Calculations on orthorhombic Ba₂HgBi₂ [Cmc2₁, #36] with r2SCAN+rVV10 yield an energy above the convex hull of 23 meV/atom, an atomization energy per atom of 2.97 eV/atom, a Fermi-level density of states of 0.006 per eV per atom, a γ_bare of 0.065 mJ/(mol K²), a calculated density of 7.60 g/cm³ and a DFT+SOC formation energy of -0.924 eV/atom.